Task: estimate the r²SCAN with HSE06 band edges result for antisite Cd on the Hg sublattice (CdHg) in ordered Hg$_{0.5}$Cd$_{0.5}$O (R-3m) (at the chemical potentials of the host's decomposition phases).
Answer: E$_{form}$ (E$_F$ at midgap) 1.10 eV

Q: What does r²SCAN with HSE06 band edges give for a native Cd interstitial (Cd$_{i}$) in CdBe$_2$Se$_3$ (Fdd2) (in the growth environment that most promotes this defect)?
A: The E$_{form}$ (E$_F$ at midgap) is 3.75 eV.

Q: What does r²SCAN with HSE06 band edges give for Y-site Er (ErY) in YBO$_2$Se (Cmc2$_1$) (in the growth environment that most promotes this defect)?
A: The E$_{form}$ (E$_F$ at midgap) is 0.45 eV.

Task: estimate the r²SCAN with HSE06 band edges result for a missing Ta atom (VTa) in KTaS$_5$ (P2$_1$/c) (Wyckoff position 4e (0.04, 0.07, 0.74), at the chemical potential limit most favorable to the defect) (remark: further charges may be stable).
Answer: E$_{form}$ (E$_F$ at midgap) 1.63 eV

Task: estimate the r²SCAN with HSE06 band edges result for a missing Mg atom (VMg) in MgGaF$_5$ (C222$_1$) (in the growth environment that most promotes this defect).
Answer: E$_{form}$ (E$_F$ at midgap) 1.18 eV

Task: estimate the r²SCAN+rVV10 with HSE06 band edges result for Sb on Sn's site in SnPO3F (P21/c) (in the growth that favours it most) (remark: further charges may be stable).
Answer: E$_{form}$ (E$_F$ at midgap) 1.04 eV

Task: estimate the r²SCAN with HSE06 band edges result for Se-site P (PSe) in dzharkenite (iron diselenide) (in the growth environment that most promotes this defect).
Answer: E$_{form}$ (E$_F$ at midgap) 0.64 eV

Task: estimate the r²SCAN with HSE06 band edges result for antisite S on the Si sublattice (SSi) in Ga$_2$SiS (I-42d) (in the growth environment that most promotes this defect) (remark: further charges may be stable).
Answer: E$_{form}$ (E$_F$ at midgap) 1.14 eV